{"compound": "SrPtPoO₆", "space_group": "P312, No. 149", "method": "r²SCAN", "cell volume [Å³]": 135.0, "number of atoms in the cell": 9}
{"compound": "ZrSc₇Sn₄", "space_group": "I4̄2m, No. 121", "method": "PET-OMat-S (machine-learned potential)", "unit cell volume (Z = 2) [Å³]": 575.1}
{"compound": "NaY₂S₃", "space_group": "P3̄m1, No. 164", "method": "GGA-PBEsol", "volume of the conventional unit cell (6 atoms) [Å³]": 128.3, "volume per atom [Å³]": 21.38}
{"compound": "NbSn2", "space_group": "Fddd", "method": "PET-MAD-S 1.6 (machine-learned potential)", "conventional cell volume (48 atoms) [Å³]": 1077}